First-principles data

Q: What does r²SCAN with HSE06 band edges give for N on O's site in Sr3WO6 in R-3 (site 18f at 0.03 0.17 0.9) (remark: further charges may be stable)?
A: The transition level below conduction band (+3/+2) is 4.66 eV, the transition level above valence band (+2/0) is 1.69 eV, the transition level below conduction band (+2/0) is 3.05 eV, the transition level above valence band (0/-1) is 1.83 eV and the transition level below conduction band (0/-1) is 2.91 eV.

Q: What does r²SCAN with HSE06 band edges give for interstitial N in Mg2AsN3 in Cmc21 (remark: further charges may be stable)?
A: The transition level below conduction band (+3/+2) is 3.83 eV, the transition level above valence band (+2/+1) is 0.38 eV, the transition level below conduction band (+2/+1) is 3.72 eV, the transition level above valence band (0/-1) is 2.32 eV and the transition level below conduction band (0/-1) is 1.78 eV.

Task: estimate the r²SCAN with HSE06 band edges result for antisite calcium on the vanadium sublattice (Ca_V) in monoclinic calcium pyrovanadate in C2/m, #12.
Answer: transition level below conduction band (+3/+2) 4.23 eV, transition level above valence band (+2/+1) 1.39 eV, transition level below conduction band (+2/+1) 3.39 eV, transition level above valence band (-2/-3) 3.17 eV and transition level below conduction band (-2/-3) 1.60 eV

Q: What does r²SCAN with HSE06 band edges give for a substitutional carbon impurity at the oxygen site (C_O) in orthorhombic Ge2ON2 in Cmc2_1, #36 (remark: further charges may be stable)?
A: The transition level below conduction band (+4/+3) is 4.39 eV and the transition level below conduction band (+3/+2) is 3.96 eV.

Task: estimate the r²SCAN with HSE06 band edges result for interstitial Ba in LiBa2ReN4 in P21/m (remark: further charges may be stable).
Answer: transition level below conduction band (+1/0) 0.05 eV

Q: What does r²SCAN with HSE06 band edges give for a substitutional nickel impurity at the hafnium site (Ni_Hf) in tetragonal strontium hafnate (remark: further charges may be stable; The perfect crystal gains by a distortion that a defect or a carrier set off in another calculation, so it is probably unstable at 0 K, and these numbers are for the undistorted form)?
A: The transition level below conduction band (+3/+2) is 5.13 eV, the transition level above valence band (-1/-2) is 2.06 eV and the transition level below conduction band (-1/-2) is 3.66 eV.

Q: What does r²SCAN with HSE06 band edges give for a nitrogen interstitial (N_i) in chalcopyrite GaAlN2 (remark: further charges may be stable)?
A: The transition level below conduction band (+3/+2) is 4.22 eV, the transition level above valence band (+2/+1) is 0.64 eV, the transition level below conduction band (+2/+1) is 3.59 eV, the transition level above valence band (+1/0) is 2.15 eV and the transition level below conduction band (+1/0) is 2.08 eV.

Q: What does DFT-HSE06 give for a vacancy on the strontium sublattice (V_Sr) in double perovskite Sr2InTaO6?
A: The transition level below conduction band (+2/+1) is 5.14 eV.